## TlBaMnCl5 (space group C2/c)
r2SCAN+U+rVV10 results
hole effective mass along the a axis: 1.7 m_e
m*h,b: 49 m_e